Compound	Space group	System	Functional	Result	experimental value
B20 OsSi	-	-	LAK	ΔE$_{f}$ -0.3 eV/atom	formation enthalpy = -65.2 kJ/mol (298 K)
ScHAt$_{2}$	P6$_{3}$/mmc	-	r2SCAN+D3(BJ)	lowest zone-center optical phonon frequency (negative if imaginary) 12.01 cm^-1	-
Ag2PdIrF8	P-1	-	r2SCAN	mean on-site interatomic force constant (IFC) for Ag 61 N/m; mean on-site interatomic force constant (IFC) for Pd 327 N/m; mean on-site interatomic force constant (IFC) for Ir 754 N/m; mean on-site interatomic force constant (IFC) for F 135 N/m	-
AuCa$_{2}$Ge$_{2}$Si	Fmmm	-	r2SCAN	Ca 3d partial density of states at the Fermi level per eV per Ca atom 0.16; Au 5d partial density of states at the Fermi level per eV per Au atom 0.028; Ge 4s partial density of states at the Fermi level per eV per Ge atom 0.002; Ge 4p partial density of states at the Fermi level per eV per Ge atom 0.13; Si 3p partial density of states at the Fermi level per eV per Si atom 0.13	-
TiSn3O8	Immm	interstitial Ti	HSE06	E(3+/4+) - E$_{VBM}$ 2.29 eV; E$_{CBM}$ - E(3+/4+) 1.49 eV; E(2+/3+) - E$_{VBM}$ 3.34 eV; E$_{CBM}$ - E(2+/3+) 0.44 eV	-
Al(111) in contact with MoC(10$\bar{1}$1) (tungsten carbide structure)	-	-	r2SCAN+rVV10	interfacial distance 1.97 Å	-
Na3Ni(CO3)(PO4)	P21/m	-	r2SCAN+U	specific isochoric heat capacity c$_{v}$ at T = 298 K 0.797 J g⁻¹ K⁻¹	-
C$_{9}$H$_{14}$O$_{5}$	P2$_{1}$	-	r2SCAN+rVV10	hole effective mass along the b axis 1.2 m_0	-